DFT results

With PBE0, we obtain for a complex of an yttrium-on-hafnium substitution and a magnesium-on-hafnium substitution in ferroelectric orthorhombic hafnium(IV) oxide a binding energy (positive if they attract) (Mg_Hf(-2) + Y_Hf(-1) → Mg_Hf–Y_Hf(-3)) of -0.26 eV. With HSE06 hybrid DFT, we obtain for a complex of a silicon-on-aluminum substitution and a magnesium-on-aluminum substitution in wurtzite aluminium nitride (space group P6<sub>3</sub>mc) a binding energy (positive if they attract) (Mg_Al(0) + Si_Al(+1) → Mg_Al–Si_Al(+1)) of 0.22 eV and a binding energy (positive if they attract) (Mg_Al(-1) + Si_Al(+1) → Mg_Al–Si_Al(0)) of 0.67 eV.